[DFT-PBE] TaNbO5 (space group Pmc21): unit cell volume (Z = 2) = 250.6 Å³